DFT results

When Ca3MgO [Pm-3m] is calculated with r2SCAN+D3(BJ), the conventional cell volume (Z = 1) is 120.5 Å³.
We ran PET-OMAD-S (machine-learned potential) on LiZrPd2 [P63/mmc] and found that its conventional cell volume is 129.8 Å³, its number of formula units Z is 2 and its volume per atom is 16.23 Å³.
We ran DFT-HSE06 on ordered Ga0.25Al0.75Sb0.75As0.25 [Pmm2] and found that its conventional cell volume (8 atoms) is 220.9 Å³.
When Gd2Y2Fe3C6 [R-3m] is calculated with PBE+U, the conventional cell volume (hexagonal axes, 39 atoms) is 573.3 Å³ and the volume per atom is 14.70 Å³.
We ran DFT-r2SCAN on Ga2PAs [Pmn21] and found that its conventional cell volume is 171.6 Å³ and its number of atoms in the cell is 8.
When sodium hydroxide (NaOH) [C2/c] is calculated with DFT-PBE, the conventional cell volume is 274.1 Å³ and the number of atoms in the cell is 24.
We ran MACE-MPA-0 (machine-learned potential) on Pd5InAs [P4/mmm] and found that its conventional cell volume is 116.7 Å³ and its number of formula units Z is 1.
When ordered MoSi0.5Ge1.5 [Cm] is calculated with PET-OMAD-S (machine-learned potential), the conventional cell volume is 173.0 Å³ and the number of atoms in the cell is 12.
We ran DFT-PBE on AuBiO4Pd [C2/c] and found that its conventional cell volume is 377.4 Å³, its number of atoms in the cell is 28 and its volume per atom is 13.48 Å³.
When rock-salt rubidium chloride [Fm-3m] is calculated with DFT-PBEsol, the conventional cell volume is 280.2 Å³ and the number of formula units Z is 4.
We ran LC-ωPBE on Hf2RuNiBi2 [I-42d] and found that its conventional cell volume (24 atoms) is 479.8 Å³ and its volume per atom is 19.99 Å³.
When Mo5NiP2 [P42] is calculated with r2SCAN+rVV10, the conventional cell volume (Z = 4) is 442.9 Å³.
We ran DFT-r2SCAN on In9Pd4Sc11 [Cmmm] and found that its conventional cell volume (Z = 2) is 1004 Å³.
When IrOsSiY [F-43m] is calculated with r2SCAN+rVV10, the conventional cell volume is 253.1 Å³ and the number of formula units Z is 4.
When Ir2TeI4 [P-1] is calculated with r2SCAN+D4, the conventional cell volume (Z = 2) is 437.9 Å³.
We ran SevenNet-0 (machine-learned potential) on O6Sr2TiZr [P4/mbm] and found that its conventional cell volume is 265.6 Å³ and its number of formula units Z is 2.